Q: What does DFT (r2SCAN) give for SrS2 (strontium disulfide) (I4/mcm) (300 K)?
A: The lattice thermal conductivity within one 100 nm grain (a) is 3.4 W/(m K), the lattice thermal conductivity within one 100 nm grain (b) is 3.4 W/(m K) and the lattice thermal conductivity within one 100 nm grain (c) is 3.0 W/(m K).

Q: What does r²SCAN+rVV10 give for MgCdTe2 (P-4m2) (300 K)?
A: The lattice thermal conductivity within one 100 nm grain (a) is 2.9 W/(m K), the lattice thermal conductivity within one 100 nm grain (b) is 2.9 W/(m K) and the lattice thermal conductivity within one 100 nm grain (c) is 2.3 W/(m K).

Task: estimate the DFT (r2SCAN) result for LaBiO4 (P21/c) (at 300 K).
Answer: lattice thermal conductivity within one 100 nm grain (a) 2.0 W/(m K), lattice thermal conductivity within one 100 nm grain (b) 2.9 W/(m K) and lattice thermal conductivity within one 100 nm grain (c) 3.1 W/(m K)

Task: estimate the DFT (r2SCAN) result for CuZnV2O7 (C2) (300 K).
Answer: lattice thermal conductivity within one 100 nm grain (a) 1.3 W/(m K), lattice thermal conductivity within one 100 nm grain (b) 1.6 W/(m K) and lattice thermal conductivity within one 100 nm grain (c) 1.8 W/(m K)